Simulation summary

Mg2 Mo1 O6 W1 (P2_1/c) was studied in r2SCAN+U, where its mean Bader charge on magnesium atoms equals 1.76 e, its mean Bader charge on tungsten atoms equals 2.86 e, its mean Bader charge on molybdenum atoms equals 1.98 e and its mean Bader charge on oxygen atoms equals -1.39 e.
TiNbPtAl (Pmmm) was studied in r²SCAN, where its mean Bader charge on titanium atoms equals 1.25 e, its mean Bader charge on niobium atoms equals 0.36 e, its mean Bader charge on platinum atoms equals -2.46 e and its mean Bader charge on aluminum atoms equals 0.84 e.
C29H33BNO2P (P1) was studied in r2SCAN+rVV10, where its mean Bader charge on carbon atoms equals 0.00 e, its mean Bader charge on hydrogen atoms equals 0.00 e, its mean Bader charge on boron atoms equals 1.73 e, its mean Bader charge on phosphorus atoms equals 1.89 e, its mean Bader charge on oxygen atoms equals -1.16 e and its mean Bader charge on nitrogen atoms equals -1.56 e.
Within r2SCAN+U+rVV10, Cl3 Ti1 (C2/m) is found to have a mean Bader charge on titanium atoms of 1.92 e and a mean Bader charge on chlorine atoms of -0.64 e.